Calculated properties

DFT (PBEsol) predicts that VNiSi [C2/m, No. 12] has a cell volume V (Z = 4) of 144.1 Å³. SevenNet-0 (machine-learned potential) gives Nb4W2CoCu [R-3m] a cell volume V (hexagonal axes, Z = 3) of 382.5 Å³ and a volume per atom of 15.94 Å³. r2SCAN meta-GGA gives La6RhAu2C [P21/c] a cell volume V (Z = 2) of 573.4 Å³. AM05 gives LaHf [Pm-3m, No. 221] a cell volume V (2 atoms) of 53.01 Å³.